monoclinic ordered MgHf0.5Ti1.5O5 (#8), vanadium replacing titanium (site 3 of 3), doped with 16.7% vanadium by r²SCAN → net spin moment of the cell 1 μB, largest spin moment on one atom 0.793 μB
SrBi2SnO6 (R3), neutral Bi vacancy (site 1 of 2), 30-atom cell by rSCAN (remark: doubtful) → net spin moment of the cell 1 μB